1. Al8Y3Ca (R3m): r2SCAN meta-GGA ΔEf -0.53 eV per atom